First-principles data

[PBE+D3(BJ)] Mg2ZnO3 (I4/mmm, No. 139): conventional cell volume = 114.2 Å³, number of formula units Z = 2, volume per atom = 9.517 Å³
[MACE-MPA-0 (machine-learned potential)] HfTa3In8 (I4/mmm, No. 139): conventional cell volume (Z = 2) = 526.9 Å³
[HISS] TaNb3Ni4 (I4mm, No. 107): conventional cell volume = 226.2 Å³, number of formula units Z = 2, volume per atom = 14.14 Å³
[hybrid DFT (HSE06)] CsRbPdH4 (Pmmm): conventional cell volume (7 atoms) = 161.6 Å³
[r2SCAN+rVV10] Sb2TeSe2 (Pnma, No. 62): conventional cell volume = 589.0 Å³, number of formula units Z = 4
[DFT-PBEsol] ZrTa3Si8 (Cm, No. 8): conventional cell volume (Z = 2) = 361.6 Å³, volume per atom = 15.06 Å³
[DFT-PBE] Si3Ge (P-4m2): conventional cell volume (4 atoms) = 84.57 Å³
[DFT (r2SCAN)] Tl2Mn2ZrSe4 (C2/m, No. 12): conventional cell volume (18 atoms) = 445.3 Å³
[DFT (LDA)] Hf2PdH2 (I4/mmm, No. 139): conventional cell volume = 118.5 Å³, number of formula units Z = 2
[r2SCAN+U] Rb3NiO3 (P21/c): conventional cell volume = 1119 Å³, number of formula units Z = 8
[DFT-PBE] gamma-silver(I) iodide: conventional cell volume (8 atoms) = 291.1 Å³, volume per atom = 36.39 Å³
[hybrid DFT (HSE06)] Ba2Zn2SiPb (P-6m2): conventional cell volume = 181.5 Å³, number of atoms in the cell = 6, volume per atom = 30.25 Å³
[DFT-PBE] La2TmMg (P4/mmm, No. 123): conventional cell volume = 128.8 Å³, number of atoms in the cell = 4
[DFT (r2SCAN)] NbMoCu2Al4 (C2, No. 5): conventional cell volume = 699.6 Å³, number of atoms in the cell = 48
[GFN1-xTB (tight binding)] Ga4As3Bi (Pmm2, No. 25): conventional cell volume (8 atoms) = 217.3 Å³, volume per atom = 27.17 Å³
[DFT-PBEsol] BaCa2La3Ge3Sn3 (C2, No. 5): conventional cell volume = 692.7 Å³, number of formula units Z = 2
[DFT (r2SCAN)] HfWN2 (P-6): conventional cell volume (Z = 3) = 138.1 Å³
[DFT (r2SCAN)] Rb4NaCd3F12 (Im-3m, No. 229): conventional cell volume (Z = 2) = 674.4 Å³, volume per atom = 16.86 Å³
[r2SCAN+U] FeSn2F6 (C2): conventional cell volume = 293.6 Å³, number of atoms in the cell = 18
[DFT-PBE] In2AlN3 (Cmc21, No. 36): conventional cell volume = 334.4 Å³, number of atoms in the cell = 24, volume per atom = 13.93 Å³
[r2SCAN+rVV10] La6RuIr2Br3 (C2/m, No. 12): conventional cell volume = 699.8 Å³, number of formula units Z = 2, volume per atom = 29.16 Å³
[r2SCAN+rVV10] InGe2SbTe5 (P3m1, No. 156): conventional cell volume (Z = 1) = 267.6 Å³
[DFT (LDA)] zirconium germanate (ZrGeO4) (Cmmm, No. 65): conventional cell volume (Z = 2) = 130.6 Å³, volume per atom = 10.88 Å³
[rVV10] C20H8Br2Mn2O8S2 (P-1): conventional cell volume = 553.6 Å³, number of formula units Z = 1
[DFT-PBE] SmHg (Pm-3m, No. 221): conventional cell volume (Z = 1) = 54.54 Å³
[r2SCAN+U+rVV10] NaCaPbBiMn6O16 (Pm, No. 6): conventional cell volume = 310.4 Å³, number of formula units Z = 1
[MACE-MPA-0 (machine-learned potential)] Be2GaTi3 (P-3m1): conventional cell volume = 81.76 Å³, number of formula units Z = 1
[r2SCAN+rVV10] Sc2HCl3 (C2/m): conventional cell volume = 482.6 Å³, number of atoms in the cell = 24, volume per atom = 20.11 Å³
[DFT-PBEsol] TiRu2PtAl2 (Cmmm, No. 65): conventional cell volume = 165.3 Å³, number of formula units Z = 2
[hybrid DFT (HSE06)] SrGa2As2 (P2/m): conventional cell volume = 490.0 Å³, number of formula units Z = 4, volume per atom = 24.50 Å³
[DFT-PBEsol] Sc2In3Ga2N7 (I4mm, No. 107): conventional cell volume (Z = 2) = 319.2 Å³
[DFT (r2SCAN)] Ba3Sr3S2Se4 (Cm): conventional cell volume = 783.7 Å³, number of formula units Z = 2